Calculated properties

Q: What does r2SCAN give for C1 In1 N1 Sc3 in P-3m1?
A: The mean Bader basin volume (Sc) is 10.5 Å³, the mean Bader basin volume (In) is 32.3 Å³, the mean Bader basin volume (C) is 17.1 Å³ and the mean Bader basin volume (N) is 15.1 Å³.

Q: What does r²SCAN+U + spin-orbit coupling give for holes in O1-nickel dioxide (remark: The undoped crystal's own electrons and holes change the coefficient by 10 μV/K or more up to 10¹⁸ per cm³ at 900 K, and the second set's often at heavier doping and lower temperature too. Those values hang on the gap, and on giving electrons and holes the same relaxation time. HSE06 gives these bands a gap of 2.49 eV)?
A: The Seebeck coefficient at 300 K (doping 1e+18 per cm³) is 777 μV/K, the Seebeck coefficient at 300 K (doping 1e+19 per cm³) is 579 μV/K, the Seebeck coefficient at 300 K (doping 1e+20 per cm³) is 381 μV/K and the Seebeck coefficient at 300 K (doping 1e+21 per cm³) is 185 μV/K.

Q: What does r2SCAN give for the potassium copper hafnium fluoride KCuHfF7 in Cmcm?
A: The formation energy is -3.25 eV per atom.

Task: estimate the r²SCAN+rVV10 result for Ni3Se2(01-12) on a TiS3(001) substrate.
Answer: shortest distance across 3.46 Å and interface dipole -0.21 eV

Task: estimate the r2SCAN result for C3 Hg1 K1 N3 O3 in Pnma.
Answer: mean Bader basin volume (K) 19.7 Å³, mean Bader basin volume (Hg) 20.7 Å³, mean Bader basin volume (C) 6.6 Å³, mean Bader basin volume (O) 20.2 Å³ and mean Bader basin volume (N) 18.3 Å³

Q: What does r2SCAN give for the barium rhodium silicide BaRh12Si6 in R-3m?
A: The interband ε2 (3 eV) is 12 and the interband ε2 (5 eV) is 6.7.

Q: What does rSCAN give for the Nb-V-Rh-Sn compound NbVRh4Sn2 in Cmmm (remark: not the ground state; doubtful: it includes the strain energy of another functional's geometry)?
A: The energy of mixing from VRh2Sn and NbRh2Sn in the I4/mmm structure is -18.41 meV/atom.

Task: estimate the HSE06 result for a substitutional Bi impurity at the Ta site in Ta28.57O71.43 glass (remark: this method failed its lab check; a learned potential made the glass).
Answer: standard deviation over sites of the transition level above valence band (0/-1) 0.32 eV, standard deviation over sites of the transition level above valence band (-1/-2) 0.14 eV and standard deviation over sites of the transition level above valence band (0/-2) 0.20 eV

Task: estimate the r²SCAN+rVV10 result for TiGe2(010) on a CaMg2As2(0001) substrate.
Answer: shortest distance across 2.51 Å and interface dipole 1.31 eV

Task: estimate the PBE0 result for the potassium sodium barium oxide KNa5Ba3O6 in P2_1/m.
Answer: formation energy -1.72 eV per atom

Q: What does HSE06 give for the barium neodymium iron oxide Ba2Nd2Fe4O11 in Cmmm (remark: 4f levels left out)?
A: The theoretical least direct gap is 3.64 eV.

Task: estimate the r2SCAN result for V2Ir3Pt3 in P-6m2.
Answer: net spin moment (with spin-orbit coupling) 0.69 μB per formula unit